Computed values

ordered In0.5Ga0.5BN2 (No. 121), uniaxially strained by -0.8% along [001] by TASK => theoretical band gap E_g 2.89 eV